{"formula": "Bi2Ge3Se6", "sg": "R3m", "xc": "r2SCAN+rVV10", "unit cell volume (hexagonal axes) [Å³]": 847.4, "number of atoms in the cell": 33}
{"formula": "C10ZnMn2O10", "sg": "P-1, triclinic", "xc": "r2SCAN+rVV10", "unit cell volume [Å³]": 326.4, "number of formula units Z": 1}
{"formula": "thallium cadmium indium bromide TlCdInBr6", "sg": "P312, trigonal", "xc": "HSE06", "conventional cell volume [Å³]": 323.7, "number of atoms in the cell": 9}
{"formula": "Cd4LaY intermetallic", "sg": "F-43m, cubic", "xc": "HSE06", "unit cell volume (Z = 4) [Å³]": 609.2, "volume per atom [Å³]": 25.38}
{"formula": "Ag2Cu3AuSn2 intermetallic", "sg": "Pm, monoclinic", "xc": "MACE-MPA-0 (machine-learned potential)", "cell volume [Å³]": 136.2, "number of formula units Z": 1}
{"formula": "infinite-layer LaNiO2", "xc": "MACE-MPA-0 (machine-learned potential)", "unit-cell volume [Å³]": 53.38, "number of atoms in the cell": 4, "volume per atom [Å³]": 13.35}
{"formula": "Cs2ZnCl4F", "sg": "P4/mmm, tetragonal", "xc": "PBEsol", "conventional cell volume [Å³]": 235.3, "number of atoms in the cell": 8}
{"formula": "Hg2Zn2S2TeSe", "sg": "Cm, monoclinic", "xc": "vdW-DF-C09", "volume of the conventional unit cell [Å³]": 411.9, "number of formula units Z": 2, "volume per atom [Å³]": 25.74}
{"formula": "lanthanum scandium antimonide LaScSb", "sg": "I4/mmm, tetragonal", "xc": "PBEsol", "unit cell volume [Å³]": 332.1, "number of atoms in the cell": 12}
{"formula": "hafnium tantalum carbide HfTa2C3", "sg": "P-3m1, trigonal", "xc": "PBE", "unit-cell volume (Z = 1) [Å³]": 69.69, "volume per atom [Å³]": 11.62}
{"formula": "CuFeO(AsO4)", "sg": "Pnma, orthorhombic", "xc": "r2SCAN", "unit cell volume [Å³]": 377.3, "number of formula units Z": 4}
{"formula": "Yb2Tl intermetallic", "sg": "P6_3/mmc, hexagonal", "xc": "r2SCAN", "unit cell volume (Z = 2) [Å³]": 172.2}
{"formula": "CsLiGa2S2Cl4", "sg": "P1, triclinic", "xc": "HSE06", "unit-cell volume [Å³]": 282.8, "number of formula units Z": 1}
{"formula": "W2CoNiSi2", "sg": "C2/m", "xc": "r2SCAN", "unit cell volume [Å³]": 144.8, "number of formula units Z": 2}
{"formula": "InAs2O6", "sg": "Cc, monoclinic", "xc": "HSE06", "unit cell volume [Å³]": 1025, "number of formula units Z": 8, "volume per atom [Å³]": 14.24}
{"formula": "WMo2", "sg": "P-3m1", "xc": "MACE-MPA-0 (machine-learned potential)", "unit cell volume (6 atoms) [Å³]": 97.68}
{"formula": "Zr5Bi3", "sg": "C2/c", "xc": "PBE", "unit cell volume [Å³]": 768.0, "number of atoms in the cell": 32, "volume per atom [Å³]": 24.00}
{"formula": "KBiSSe", "sg": "R3m, rhombohedral", "xc": "r2SCAN", "cell volume V (hexagonal axes, Z = 3) [Å³]": 346.6}
{"formula": "BiSb31O48", "sg": "P1, triclinic", "xc": "r2SCANh", "cell volume [Å³]": 1368, "number of formula units Z": 1}
{"formula": "barium tungsten nitride BaWN3", "sg": "P2_1/c, monoclinic", "xc": "r2SCAN", "unit cell volume (20 atoms) [Å³]": 336.0, "volume per atom [Å³]": 16.80}
{"formula": "In2BAl2P5", "sg": "I-4m2, tetragonal", "xc": "r2SCAN+SOC", "unit cell volume (20 atoms) [Å³]": 409.8}
{"formula": "barium silver gold oxide Ba2AgAuO4", "sg": "P4/mmm, tetragonal", "xc": "MACE-MPA-0 (machine-learned potential)", "volume of the unit cell [Å³]": 153.3, "number of atoms in the cell": 8}
{"formula": "TaRuIrAl intermetallic", "sg": "Pmmm, orthorhombic", "xc": "PBEsol", "unit cell volume [Å³]": 58.57, "number of formula units Z": 1, "volume per atom [Å³]": 14.64}
{"formula": "HfNbAg intermetallic", "sg": "P4/nmm, tetragonal", "xc": "MACE-MPA-0 (machine-learned potential)", "unit cell volume [Å³]": 114.9, "number of formula units Z": 2}
{"formula": "wurtzite AlSb", "sg": "P63mc", "xc": "r2SCAN", "cell volume V (Z = 2) [Å³]": 117.8, "volume per atom [Å³]": 29.45}
{"formula": "Ga2Al2PSb2As", "sg": "Pmm2", "xc": "r2SCAN", "unit cell volume [Å³]": 201.6, "number of formula units Z": 1}
{"formula": "platinum silicide (PtSi)", "sg": "P2_13, cubic", "xc": "PW91", "cell volume (Z = 4) [Å³]": 122.3}
{"formula": "magnesium zirconium antimonide MgZrSb", "sg": "P4/nmm, tetragonal", "xc": "PBEsol", "conventional cell volume (6 atoms) [Å³]": 136.2}
{"formula": "LiAlGe2P4", "sg": "I-4, tetragonal", "xc": "r2SCAN", "unit cell volume (16 atoms) [Å³]": 322.9}
{"formula": "AlB2-type YB2", "sg": "P6/mmm", "xc": "r2SCAN", "unit cell volume [Å³]": 36.44, "number of formula units Z": 1}
{"formula": "La3CuAl3Si2", "sg": "P-62m", "xc": "PET-OMat-S (machine-learned potential)", "cell volume (9 atoms) [Å³]": 198.3}
{"formula": "Al2IBr", "sg": "C2/m", "xc": "HSE06+D3(BJ)", "unit cell volume (16 atoms) [Å³]": 553.4}